DFT results

* Cu6PtIrRh4 (Cm): SOGGA conventional cell volume (Z = 2) 303.0 Å³